DFT results

Formula; Functional; Interface energy [J/m²]
Nb3In on O-terminated diamond(110); r2SCAN meta-GGA; -3.12
RhO2 in contact with InAlP2(001); r2SCAN meta-GGA; -4.54
InP3 on Ge(001); r2SCAN meta-GGA; 0.84
TiB in contact with GaSb(100); r2SCAN meta-GGA; 1.43
VPt in contact with F-terminated diamond(100); r2SCAN meta-GGA; -1.73
NbZn3 in contact with Si(111); r2SCAN meta-GGA; 0.92
HfRu in contact with AlN(0001); r2SCAN meta-GGA; 2.47
Ga in contact with ZnTe(110); r2SCAN meta-GGA; 0.66